Simulation summary

crystal  space group  case  functional  remark  result
ordered In$_{0.5}$Ga$_{1.5}$O$_3$  P$\bar{1}$  -  r2SCAN meta-GGA  -  formation energy relative to the convex hull 12 meV per atom; crystal binding energy relative to isolated atoms 4.81 eV per atom; theoretical density 6.13 g/cm³
Ba2 Cr1 O6 U1  P4/mmm  P4/mmm ordered phase, 33% dissimilar pairs  PBEsol+U  -  net magnetization 0.4 Bohr magnetons per atom
Cu1 Nb2  P2$_1$/m  -  PET-MAD-S 1.6 (machine-learned potential)  -  ΔH$_f$ 0.0 eV per atom
Ba1 F10 Ti2  C2/c  -  r2SCAN shifted to the HSE06 gap  -  direct optical absorption onset E$_{onset}$ at 1 μm⁻¹ 6.30 eV; calculated energy difference ΔE (absorption onset minus band gap) 0.09 eV; direct optical absorption onset E$_{onset}$ at 10 μm⁻¹ 6.62 eV; direct absorption coefficient at 589 nm 0.00 per μm; ideal PCE at 0.5 μm absorber thickness (direct transitions only) 0.0 %
CoZr4N5  I4/m  no spin  vdW-DF2  doubtful: it includes the strain energy of another functional's geometry  energy difference ΔE relative to the calculation started from ferromagnetic (FM) order 874.2 meV per Co atom
NaAgAu2Se2  C2/m  -  HLE16  -  average high-frequency dielectric constant 4.514; n$_∞$ (orientational average) 2.125
In2 P4 Sr3  Pnnm  evaluated at temperature T = 300 K  r2SCAN+rVV10  -  κ$_{lat}$ 3.0 W/m·K; isotopically pure κ$_{ph}$ 3.0 W/m·K; lattice thermal conductivity of a polycrystal with 100 nm grains 2.0 W/m·K; lattice thermal diffusivity 2.1 mm²/s; C$_V$ 1.46 MJ/(m³ K); heat-capacity-weighted relative anharmonic linewidth (% of phonon frequency) 1.6
NiAs-type BaO  P63/mmc  (10-12) surface, ending in Ba over 2 O  r2SCAN meta-GGA  -  E$_{surf}$ 0.7 J/m²
rhombohedral Bi$_4$Se$_3$(0001)/tetragonal SmSF(001) interface  -  -  r2SCAN+rVV10  -  shortest interfacial contact distance 3.39 Å; interface dipole Δ -0.57 eV
ZrNb2ReS8  P3m1  +6.75% shear strain between [1-100] and [11-20]  v2-sregTM  -  average DOS within approximately ±0.4 eV of the Fermi level 0.535 states/eV per atom
Ta2Te3  -  S substituting for Te (site 2 of 3) in a sheet, 1 in 18  HSE06 hybrid DFT  -  average DOS within approximately ±0.4 eV of the Fermi level 0.308 states/eV per atom
Br6 Cs1 In3 Tl2  C2/m  -  r2SCAN+rVV10  -  volume per atom 33 Å3/atom
C$_8$H$_{10}$BaN$_2$O$_7$  C2/c  -  r2SCAN+rVV10  -  effective mass of electrons 1.90 m_0
V3As2O9  P4bm  -  r2SCAN+U  -  energy relative to the most stable decomposition products 23 meV per atom
Fe3 Ni5  R$\bar{3}$m  (0001)-plane biaxial strain: +0.8%  MEAM (force field)  -  volume per atom 11 Å3/atom
C5H9ClN6O2  P21  -  r2SCAN+rVV10  -  mean Bader atomic volume of carbon 8.0 Å3; mean Bader atomic volume of hydrogen 4.5 Å3; mean Bader atomic volume of oxygen 15.5 Å3; mean Bader atomic volume of nitrogen 13.6 Å3; mean Bader atomic volume of chlorine 33.0 Å3
La2Pd7In12  P-6  -  r2SCAN meta-GGA  -  Drude plasma energy ħΩ_p 3.30 eV; root-mean-square Fermi velocity 5.53 ×10⁵ m/s; resistivity–mean free path product (ρλ) 26.9 ×10⁻¹⁶ Ω m²; lowest free-carrier plasma energy 2.18 eV; largest intraband plasma frequency 4.82 eV; electrical resistivity times electron mean free path (ρ·λ) for transport along the best axis 13.4 ×10⁻¹⁶ Ω m²
BaY2F8  C2/m  electrons  HSE06 with spin–orbit coupling  -  (PF/τ)_max (300 K) 6.4 ×10¹⁰ W/(m K² s); (PF/τ)_max (600 K) 16 ×10¹⁰ W/(m K² s); (PF/τ)_max (900 K) 25 ×10¹⁰ W/(m K² s)
Pd1 Sn1 Te4  P2/m  -  r2SCAN+rVV10  -  hyperbolic bandwidth 0.00 eV; interband ε$_2$ averaged over 800–2500 nm 59
ordered ZnGe$_{0.5}$Si$_{0.5}$As$_2$  I$\bar{4}$2m  -  r2SCAN meta-GGA  -  F$_{vib}$(50 K) 36 meV per atom; F$_{vib}$(100 K) 32 meV per atom; F$_{vib}$(200 K) 15 meV per atom; F$_{vib}$(298 K) -13 meV per atom; F$_{vib}$(600 K) -139 meV per atom; F$_{vib}$(1000 K) -366 meV per atom
Dy2 O1 S2  P2$_1$/c  nitrogen at the sulfur position, Wyckoff 4e, x = 0.42, y = 0.22, z = 0.47  r2SCAN with HSE06 band edges  -  N$_{unpaired}$ (q = +3) 0.00; N$_{unpaired}$ (q = +2) 1; N$_{unpaired}$ (q = +1) 0.00; N$_{unpaired}$ (q = -1) 0.00
Nb2 Se4 Si1  P2$_1$/c  -  HSE06 hybrid DFT  -  calculated E$_{gap}$ 0.5 eV
Ni4 P4 Sr3  Immm  -  r2SCAN meta-GGA  metallic, and in good metals electrons carry most of the heat  B/G ratio 1.79; longitudinal elastic wave velocity (v$_l$) 5.56 km s⁻¹; shear wave velocity 3.15 km s⁻¹; average sound speed v$_{avg}$ 3.50 km s⁻¹; Θ$_D$ 401 K; κ$_L$,min 0.98 W/m·K
paramontroseite VO2  Pnma  +3.6% shear strain between [001] and [100]  PET-OMat-S (machine-learned potential)  doubtful: it relaxed to a cell whose proportions differ from the given one's by over 8%  lowest optical-branch frequency at the BZ center (negative for an imaginary mode) 70.53 cm^-1